Simulation summary

Compound; Symmetry; Functional; Hull distance [meV per atom]; Energy of cohesion [eV atom⁻¹]; Density of states at the Fermi level [per eV per atom]; Bare Sommerfeld coefficient [mJ/(mol K²)]; ρ [g/cc]
Lu5Pd2In4; Pbam; DFT-r2SCAN; 0.0; 4.33; 0.50; 12.9; 10.21